First-principles data

Within r²SCAN+rVV10, Ca2SrTe3 in Immm, No. 71 is found to have a pressure derivative of the highest mode frequency of 7.2 cm-1/GPa, a Grüneisen parameter of the highest-frequency mode of 1.56, a lowest mode Grüneisen parameter γ_i, excluding modes below 50 cm-1 of -0.1 and a K_0 of 40 GPa.